According to r2SCAN, Hf2Be17 (P63/mmc) has an imaginary part of the dielectric constant due to interband transitions at 0.5 eV of 39, an imaginary part of the dielectric constant due to interband transitions at 0.75 eV of 35, an imaginary part of the dielectric constant due to interband transitions at 1 eV of 31, an imaginary part of the dielectric constant due to interband transitions at 1.25 eV of 25, an imaginary part of the dielectric constant due to interband transitions at 1.5 eV of 23 and an imaginary part of the dielectric constant due to interband transitions at 2 eV of 19.

According to r2SCAN, Sr2Pd3P3 (No. 71) has an unscreened free-carrier plasma energy ħω_p of 3.14 eV, a smallest eigenvalue of the unscreened plasma frequency tensor of 2.01 eV, an energy of the lowest plasmon mode of 14.52 eV, an α_s (opaque sample) of 55 %, a visible light transmittance of a 10 nm film of 44 % and a width of the photon-energy range with hyperbolic dispersion of 0.00 eV.